Simulation summary

Within HSE06, on the structure from r2SCAN, intermetallic LiNbRhIn in No. 216 is found to have a HSE06 electronic dielectric constant of 22.66.

3C-CSi in No. 216 was studied in HSE06, on the structure from r2SCAN, where its HSE06 electronic dielectric constant equals 6.39. When CSi (F-43m) is measured, the electronic permittivity is 6.52 (3C, index squared extrapolated to zero photon energy, refractive index extrapolation).

Li2PtN2 in P-3m1 was studied in HSE06, on the structure from r2SCAN+rVV10, where its HSE06 electronic dielectric constant equals 8.75.

Within HSE06, on the structure from r2SCAN+rVV10, cubic F6K2Si in No. 225 is found to have a HSE06 electronic dielectric constant of 1.87.

Within HSE06, on the structure from r2SCAN, F7GeLu in No. 4 is found to have a HSE06 electronic dielectric constant of 2.16.

xenotime-type AsO4Sc was studied in HSE06, on the structure from r2SCAN, where its HSE06 electronic dielectric constant equals 3.57.

B2O6Pb3 in No. 167 was studied in HSE06, on the structure from r2SCAN, where its HSE06 electronic dielectric constant equals 4.51.

CN4ThZr in No. 160 was studied in HSE06, on the structure from r2SCAN, where its HSE06 electronic dielectric constant equals 5.33.

Within HSE06, on the structure from r2SCAN+rVV10, normal spinel Cl4Li2Zn is found to have a HSE06 electronic dielectric constant of 2.96.

Within HSE06, on the structure from r2SCAN+rVV10, zinc-blende AsGa in No. 216 is found to have a HSE06 electronic dielectric constant of 10.71. When it is measured, the electronic permittivity is 10.9 (cubic).

C2N2Ni in No. 42 was studied in HSE06, on the structure from r2SCAN, where its HSE06 electronic dielectric constant equals 2.97.

Within HSE06, on the structure from r2SCAN, the mercury gallium fluoride HgGaF4 in No. 2 is found to have a HSE06 electronic dielectric constant of 2.73.

AuCN in R3m was studied in HSE06, on the structure from r2SCAN, where its HSE06 electronic dielectric constant equals 3.53.

the zinc platinum sulfide ZnPtS2 in No. 131 was studied in HSE06, on the structure from r2SCAN, where its HSE06 electronic dielectric constant equals 7.20.

NaLuMg(CN2)F4 in Pnma was studied in HSE06, on the structure from r2SCAN, where its HSE06 electronic dielectric constant equals 2.35.

NaTa(BO3)2 in R-3c was studied in HSE06, on the structure from r2SCAN, where its HSE06 electronic dielectric constant equals 3.09.